First-principles data

At the DFT-PBEsol level, Ge3 Si4 Sn1 (R3m, #160) shows a unit-cell volume (hexagonal axes) of 542.1 Å³ and a number of atoms in the cell of 24.